With r2SCAN+rVV10, we obtain for Cs₂Se₈U₃ (#12) a saturation magnetic polarisation Js of 0.047 T.